{"compound": "InP/MgS0.25Se0.75, strained to InP (110)", "method": "HSE06 with spin–orbit coupling", "valence band offset of InP with respect to MgS0.25Se0.75 [eV]": 1.458, "computed energy gap of InP [eV]": 1.384, "computed energy gap of MgS0.25Se0.75 [eV]": 3.614}
{"compound": "MnRh2Zn6", "space_group": "C2/m", "method": "r2SCAN", "DOS at the Fermi level [per eV per atom]": 0.29}
{"compound": "ScHf6N8", "space_group": "Fm-3m", "system": "interstitial B", "method": "r2SCAN", "E_bind (single B interstitial) [eV]": -1.42, "effective volume of one added boron atom [Å^3]": 3.1, "net cell magnetic moment change ΔM for one added B atom [μ_B]": 0.00}
{"compound": "Ag2AsS2", "space_group": "Pc", "method": "r2SCAN", "nearest-neighbour bond length d(As–S) [angstrom]": 2.22, "nearest-neighbour bond length d(Ag–S) [angstrom]": 2.40}
{"compound": "orthorhombic EuNi2P4", "space_group": "Fddd", "method": "r2SCAN", "plasma frequency [eV]": 2.32, "r.m.s. Fermi speed [×10⁵ m/s]": 2.86, "figure of merit ρ_0λ [×10⁻¹⁶ Ω m²]": 27.7, "lowest free-carrier plasma energy [eV]": 1.90, "ħω_p (max) [eV]": 2.72, "ρλ product along the best axis [×10⁻¹⁶ Ω m²]": 20.2}
{"compound": "rhombohedral CaNiCu2", "space_group": "R3m", "method": "HSE06", "minimum optical phonon frequency ω_min at the Γ point (imaginary modes negative) [cm-1]": 85.89}
{"compound": "SmWN3", "space_group": "Pna21", "method": "HSE06", "volume [Å3/atom]": 12.3}
{"compound": "monoclinic Li4TaVO6", "space_group": "C2", "method": "r2SCAN+U shifted to the HSE06 gap", "long-wavelength refractive index": 1.95, "ε_inf": 3.81, "refractive index at 589 nm": 1.99, "static electronic birefringence": 0.119, "birefringence at a wavelength of 589 nm": 0.135, "constringence": 33}